Calculations on B1 silver chloride with DFT (PBE) yield a D$_{calc}$ of 5.38 g/cm³, a formation energy ΔE$_{cp}$ relative to the most competing phases of 26 meV per atom and an atomization energy per atom of 2.43 eV/atom. Experimentally, it has a density of 5.56 g/cm³ (single crystal, 293 K) and a cohesive energy of 127 kcal/mol (six-coordinate structure).